Computed values

BaSrSnGe (Amm2, No. 38) by r2SCAN -> density of states at the Fermi level 0.29 per eV per atom
MgNb4Ir5 (P4/mmm, No. 123) by r2SCAN -> Nb 4d projected DOS at the Fermi level (states/eV per Nb atom) 1.05, Ir 5d projected DOS at the Fermi level (states/eV per Ir atom) 0.45
ZrNbGe2Sb2 (P4mm, No. 99), biaxially strained by -3% in the (001) plane by r2SCAN -> lattice parameter along the a axis 3.660 Å, length of lattice vector c 8.638 Å, ρ_calc 8.221 g/cm3, mean NN distance 2.756 Å, distance from germanium to the closest atom in its first coordination shell 2.588 Å, d_max from Ge to its first coordination shell 2.851 Å
InGaAs (In fraction 0.5)/In0.1875Al0.25Ga0.5625As interface, pseudomorphic on InP(001) by HSE06+SOC -> conduction-band offset (In0.1875Al0.25Ga0.5625As minus In0.5Ga0.5As) 0.337 eV, valence-band offset (In0.5Ga0.5As minus In0.1875Al0.25Ga0.5625As) 0.0301 eV, calculated band gap of In0.5Ga0.5As 0.652 eV, calculated band gap of In0.1875Al0.25Ga0.5625As 1.02 eV